DFT results

According to r²SCAN, Li2La2O2TeSe (space group P4mm) has a mean Bader charge on lithium atoms of 0.87 e, a mean Bader charge on lanthanum atoms of 2.05 e, a mean Bader charge on oxygen atoms of -1.35 e, a mean Bader charge on tellurium atoms of -1.53 e and a mean Bader charge on selenium atoms of -1.60 e.

At the r²SCAN+rVV10 level, MnNbTe₅ (space group Cmcm, #63) shows a mean Bader charge on manganese atoms of 0.79 e, a mean Bader charge on niobium atoms of 1.30 e and a mean Bader charge on tellurium atoms of -0.42 e.

At the r²SCAN level, Zr₃Ni₂PdAl₃ (space group P6̄2m, #189) shows a mean Bader charge on zirconium atoms of 1.51 e, a mean Bader charge on nickel atoms of -2.06 e, a mean Bader charge on palladium atoms of -3.10 e and a mean Bader charge on aluminum atoms of 0.90 e.

At the r²SCAN level, MnCu4Ga (space group Cmmm) shows a mean Bader charge on manganese atoms of 0.66 e, a mean Bader charge on copper atoms of -0.21 e and a mean Bader charge on gallium atoms of 0.18 e.

According to r²SCAN, NiPt₅Bi (space group P4/mmm, #123) has a mean Bader charge on nickel atoms of 0.60 e, a mean Bader charge on platinum atoms of -0.28 e and a mean Bader charge on bismuth atoms of 0.81 e.

At the r²SCAN level, FeNiPd₄ (space group Cmmm, #65) shows a mean Bader charge on iron atoms of 0.83 e, a mean Bader charge on nickel atoms of 0.21 e and a mean Bader charge on palladium atoms of -0.26 e.

According to r²SCAN, C15 LaPt2 (space group Fd-3m) has a mean Bader charge on lanthanum atoms of 1.53 e and a mean Bader charge on platinum atoms of -0.77 e.

According to r²SCAN, NbMn3B2 (space group P6/mmm) has a mean Bader charge on niobium atoms of 1.17 e, a mean Bader charge on manganese atoms of 0.25 e and a mean Bader charge on boron atoms of -0.96 e.

At the r²SCAN level, laurionite-type lead iodide hydroxide shows a mean Bader charge on lead atoms of 1.30 e, a mean Bader charge on oxygen atoms of -1.24 e, a mean Bader charge on hydrogen atoms of 0.57 e and a mean Bader charge on iodine atoms of -0.62 e.

At the r²SCAN level, Mg₃CuAg₂In₃ (space group P6̄2m, #189) shows a mean Bader charge on magnesium atoms of 1.55 e, a mean Bader charge on copper atoms of -0.74 e, a mean Bader charge on silver atoms of -1.32 e and a mean Bader charge on indium atoms of -0.42 e.

According to r²SCAN, Zr₂NbB₆ (space group P6/mmm, #191) has a mean Bader charge on zirconium atoms of 1.65 e, a mean Bader charge on niobium atoms of 1.37 e and a mean Bader charge on boron atoms of -0.78 e.

According to r²SCAN+rVV10, C16H16N2 (space group Cc) has a mean Bader charge on carbon atoms of 0.06 e, a mean Bader charge on hydrogen atoms of 0.05 e and a mean Bader charge on nitrogen atoms of -0.86 e.

At the r²SCAN+U+rVV10 level, FrMoCl₆ (space group C2/c, #15) shows a mean Bader charge on francium atoms of 0.90 e, a mean Bader charge on molybdenum atoms of 2.18 e and a mean Bader charge on chlorine atoms of -0.51 e.

According to r²SCAN, TaV₆W₅ (space group Immm, #71) has a mean Bader charge on tantalum atoms of 0.15 e, a mean Bader charge on vanadium atoms of 0.67 e and a mean Bader charge on tungsten atoms of -0.83 e.

At the r²SCAN+rVV10 level, Cs₂La₂HfS₆ (space group C2/m, #12) shows a mean Bader charge on cesium atoms of 0.82 e, a mean Bader charge on lanthanum atoms of 1.92 e, a mean Bader charge on hafnium atoms of 2.28 e and a mean Bader charge on sulfur atoms of -1.29 e.

According to r²SCAN, AcSi₃N₅ (space group P2₁2₁2₁, #19) has a mean Bader charge on actinium atoms of 2.20 e, a mean Bader charge on silicon atoms of 3.18 e and a mean Bader charge on nitrogen atoms of -2.35 e.

According to r²SCAN+rVV10, K₃Cu₃Ta₂S₈ (space group C2/c, #15) has a mean Bader charge on potassium atoms of 0.85 e, a mean Bader charge on copper atoms of 0.46 e, a mean Bader charge on tantalum atoms of 1.95 e and a mean Bader charge on sulfur atoms of -0.98 e.

According to r²SCAN, Cu₆FeGeS₈ (space group F4̄3m, #216) has a mean Bader charge on copper atoms of 0.62 e, a mean Bader charge on iron atoms of 1.15 e, a mean Bader charge on germanium atoms of 1.36 e and a mean Bader charge on sulfur atoms of -0.78 e.

At the r²SCAN level, MgZn₃Ga (space group P2₁/m, #11) shows a mean Bader charge on magnesium atoms of 1.56 e, a mean Bader charge on zinc atoms of -0.29 e and a mean Bader charge on gallium atoms of -0.68 e.

At the r²SCAN+rVV10 level, CsTlGeBr₂Cl₂ (space group I4mm, #107) shows a mean Bader charge on cesium atoms of 0.85 e, a mean Bader charge on thallium atoms of 0.75 e, a mean Bader charge on germanium atoms of 1.11 e, a mean Bader charge on bromine atoms of -0.68 e and a mean Bader charge on chlorine atoms of -0.68 e.

According to r²SCAN, Y₂PdPt (space group Pmn2₁, #31) has a mean Bader charge on yttrium atoms of 1.69 e, a mean Bader charge on palladium atoms of -1.46 e and a mean Bader charge on platinum atoms of -1.93 e.

According to r²SCAN, Cu₃GeS₄ (space group I4̄2m, #121) has a mean Bader charge on copper atoms of 0.59 e, a mean Bader charge on germanium atoms of 1.33 e and a mean Bader charge on sulfur atoms of -0.78 e.

At the r²SCAN+U level, ZnMnAs₂O₇ (space group P2₁/c, #14) shows a mean Bader charge on zinc atoms of 1.46 e, a mean Bader charge on manganese atoms of 1.61 e, a mean Bader charge on arsenic atoms of 2.87 e and a mean Bader charge on oxygen atoms of -1.26 e.

According to r²SCAN+rVV10, C5H15Cl2NPW (space group P-1) has a mean Bader charge on nitrogen atoms of -1.18 e, a mean Bader charge on hydrogen atoms of 0.07 e, a mean Bader charge on tungsten atoms of 1.41 e, a mean Bader charge on carbon atoms of -0.35 e, a mean Bader charge on phosphorus atoms of 1.77 e and a mean Bader charge on chlorine atoms of -0.67 e.

At the r²SCAN level, Gd2Si4CN6 (space group P21/c) shows a mean Bader charge on gadolinium atoms of 2.05 e, a mean Bader charge on silicon atoms of 3.10 e, a mean Bader charge on carbon atoms of -2.92 e and a mean Bader charge on nitrogen atoms of -2.26 e.

At the r²SCAN+rVV10 level, Ba2YS3 (space group P-3m1) shows a mean Bader charge on barium atoms of 1.34 e, a mean Bader charge on yttrium atoms of 1.89 e and a mean Bader charge on sulfur atoms of -1.52 e.

According to r²SCAN, Cs₂K₂RuO₄ (space group C2/m, #12) has a mean Bader charge on cesium atoms of 0.81 e, a mean Bader charge on potassium atoms of 0.82 e, a mean Bader charge on ruthenium atoms of 1.40 e and a mean Bader charge on oxygen atoms of -1.17 e.

At the r²SCAN+U level, SrLa₂Co₃O₉ (space group P1̄, #2) shows a mean Bader charge on strontium atoms of 1.63 e, a mean Bader charge on lanthanum atoms of 2.17 e, a mean Bader charge on cobalt atoms of 1.60 e and a mean Bader charge on oxygen atoms of -1.20 e.

According to r²SCAN, ZrMnRu₂ (space group P4/mmm, #123) has a mean Bader charge on zirconium atoms of 1.58 e, a mean Bader charge on manganese atoms of 0.60 e and a mean Bader charge on ruthenium atoms of -1.09 e.

At the r²SCAN+U level, CuNi(SO₄)₂ (space group P2₁/c, #14) shows a mean Bader charge on copper atoms of 1.36 e, a mean Bader charge on nickel atoms of 1.47 e, a mean Bader charge on sulfur atoms of 4.10 e and a mean Bader charge on oxygen atoms of -1.38 e.

According to r²SCAN, Ni8Ge2P (space group Immm) has a mean Bader charge on nickel atoms of 0.00 e, a mean Bader charge on germanium atoms of 0.13 e and a mean Bader charge on phosphorus atoms of -0.29 e.

According to r²SCAN+rVV10, C2H3KN10O3 (space group P21/c) has a mean Bader charge on potassium atoms of 0.89 e, a mean Bader charge on carbon atoms of 1.54 e, a mean Bader charge on oxygen atoms of -0.78 e, a mean Bader charge on nitrogen atoms of -0.35 e and a mean Bader charge on hydrogen atoms of 0.60 e.